Simulation summary

With r²SCAN+rVV10, we obtain for HgIn₂Li₂ in I4/mmm, #139 a unit-cell volume (10 atoms) of 198.1 Å³.

With r²SCAN+rVV10, we obtain for Br₃PdS in C2/c, #15 a unit-cell volume (40 atoms) of 1132 Å³.

With r2SCAN, we obtain for Mg3Ag2Zn in Cmmm a conventional cell volume of 213.4 Å³ and a number of formula units Z of 2.

With PBEsol, we obtain for Zr3Ti2Fe2Pd4Sn5 in P42/nmc a unit-cell volume (32 atoms) of 601.3 Å³.

Calculations on 21R-CSi in R3m, #160 with PBEsol yield a unit cell volume (hexagonal axes, 42 atoms) of 434.8 Å³ and a volume per atom of 10.35 Å³.

With LDA, we obtain for Mg₂O₃Zn in P3̄m1, #164 a cell volume V of 55.95 Å³, a number of formula units Z of 1 and a volume per atom of 9.325 Å³.

With PET-OMat-S (machine-learned potential), we obtain for AgZn3InS5 in P1 a volume of the conventional unit cell of 441.6 Å³, a number of formula units Z of 2 and a volume per atom of 22.08 Å³.

With PBE, we obtain for Cd₄S₃Se in Cm, #8 a unit-cell volume (16 atoms) of 432.1 Å³.

With r²SCAN+rVV10, we obtain for DyNdTe₂ in R3m, #160 a conventional cell volume (hexagonal axes) of 362.8 Å³ and a number of atoms in the cell of 12.

With r²SCAN+rVV10, we obtain for C₇H₉BrCuN in C2/c, #15 a unit cell volume of 1529 Å³ and a number of atoms in the cell of 152.

Calculations on B₂Ga₅N₈Sc in P3m1, #156 with HSE06 yield a unit-cell volume of 166.3 Å³ and a number of atoms in the cell of 16.

With r2SCAN, we obtain for Ba₅C₂Mn₆P₆ in Pm, #6 a unit-cell volume (19 atoms) of 440.0 Å³.

With r²SCAN+rVV10, we obtain for Ag₃AuSc₂ in P4mm, #99 a volume of the conventional unit cell of 109.3 Å³ and a number of atoms in the cell of 6.

With HSE06, we obtain for Sr2TeSe2 in I4/mmm a volume of the unit cell of 311.1 Å³ and a number of formula units Z of 2.

Calculations on CaFe₃Ga₂ in P6/mmm, #191 with r2SCAN yield a unit-cell volume of 94.80 Å³ and a number of atoms in the cell of 6.

Calculations on hexagonal LiO in P63/mmc with PBEsol+D3(BJ) yield a cell volume (8 atoms) of 63.60 Å³ and a volume per atom of 7.950 Å³.

With PBEsol, we obtain for Cd₃Mg₂O₅ in I4̄m2, #119 a cell volume V of 288.0 Å³, a number of formula units Z of 2 and a volume per atom of 14.40 Å³.

With r2SCAN, we obtain for half-Heusler PdSbY in F4̄3m, #216 a unit-cell volume of 284.3 Å³ and a number of atoms in the cell of 12.

Calculations on Li₂Y₂Zn₁₅ in R3̄m, #166 with r2SCAN yield a cell volume V (hexagonal axes, 57 atoms) of 885.8 Å³.

With r²SCAN+D4, we obtain for SSeTa in P6₃mc, #186 a unit cell volume of 127.1 Å³ and a number of atoms in the cell of 6.

With PBEsol, we obtain for MgHf2C in R-3m a unit cell volume (hexagonal axes, 12 atoms) of 211.7 Å³.

With rigid-ion Morse (force field), we obtain for Sc2Sn2O7 in C2/m a volume of the conventional unit cell (Z = 2) of 315.4 Å³.

With PBEsol, we obtain for fluorite O₂Ti in Fm3̄m, #225 a cell volume V (Z = 4) of 109.3 Å³.

Calculations on As₂Ba₃ in P3̄m1, #164 with PBE yield a conventional cell volume of 192.5 Å³, a number of formula units Z of 1 and a volume per atom of 38.49 Å³.

Calculations on spinel Ag₂MoO₄ with r²SCAN+U yield a unit cell volume of 805.3 Å³ and a number of formula units Z of 8.

With PBEsol, we obtain for BiSnTl in P3m1, #156 a volume of the unit cell (3 atoms) of 86.33 Å³.

With PBEsol, we obtain for Cu₃NbRu₃Ta₂Ti₃ in Cmm2, #35 a unit cell volume of 348.8 Å³ and a number of atoms in the cell of 24.

Calculations on Cu2MoBr6 in R-3 with r²SCAN+D4 yield a conventional cell volume (hexagonal axes) of 700.9 Å³ and a number of atoms in the cell of 27.

With r2SCAN, we obtain for Cd3Si13P12Cl10 in P31m a unit-cell volume of 947.7 Å³ and a number of formula units Z of 1.

Calculations on GaTiZr in P6₃/mmc, #194 with PBEsol yield a unit-cell volume (Z = 2) of 106.0 Å³.

With r2SCAN, we obtain for AlBaFO₄Sr₂ in I4/mcm, #140 a conventional cell volume of 533.9 Å³, a number of atoms in the cell of 36 and a volume per atom of 14.83 Å³.

With rev-vdW-DF2, we obtain for HInSSi₂ in P3m1, #156 a volume of the unit cell (5 atoms) of 105.2 Å³.